DFT results

DFT (r2SCAN) run on Tl/CdS(10-10) interface finished: energy per unit interface area = 0.23 J m⁻²
DFT (r2SCAN) run on Al2Cu5Ca (Immm) finished: L* value = 92, CIE 1976 a* coordinate = -1, colour coordinate b* = 16, CIELAB chroma C* = 16